Simulation summary

[r2SCAN+U, at 300 K with vibrations] rhombohedral Mo2O3 (R-3c): atomic volume at room temperature with phonon contributions (r2SCAN+U) = 12.12 A^3/atom